Simulation summary

r²SCAN with HSE06 band edges run on AgCuHgSiSe₄ (I-4), Mn_Cu (remark: further charges may be stable) finished: unpaired-spin count for q = +1 = 5
r2SCAN run on strontium diazenide (SrN₂) (I4/mmm) finished: computed electronic band gap = 0.00 eV
r2SCAN run on CuFeAlS₄ (P4₁22) finished: B/G = 2.02, longitudinal sound velocity = 6.37 km/s, transverse speed of sound = 3.48 km/s, average speed of sound = 3.88 km/s, ΘD = 453 K, minimal lattice thermal conductivity (k_min) = 1.1 W/(m K)
r²SCAN+rVV10 and r²SCAN run on Al₃AsTe₃ (Cm) finished: single-crystal elastic constant C11 = 93.9 GPa, single-crystal elastic constant C12 = 13.7 GPa, single-crystal elastic constant C13 = 23.6 GPa, single-crystal elastic constant C22 = 94.3 GPa, single-crystal elastic constant C23 = 26.5 GPa, single-crystal elastic constant C33 = 79.3 GPa
r²SCAN+U run on PdTiO₂ (Pmm2) finished: volume = 12.6 A^3/atom
r2SCAN run on TaNb₂Ir(001) (P4₂/mmc), Nb₂Ir termination above Ta and, on the other side, Ta termination above Nb₂Ir finished: mean surface energy γ = 2.89 J m-2, average of the principal surface stresses (mean of both faces, tension positive) = 3.6 N/m
WC run on MgCuPdZn (F-43m) finished: volume = 14.1 A^3/atom
r2SCAN run on ZrAg₂Al₅ (P4mm) finished: computed electronic band gap = 0.00 eV